According to vdW-DF2, aluminum tungstate (Al2W3O12) in Pbcn, #60 has an average volume per atom of 16.3 A^3/atom.
According to v2-sregTM, PtAl5 in C2/m, #12 has a DOS near E_F (about ±0.2 eV) of 0.330 states/eV per atom.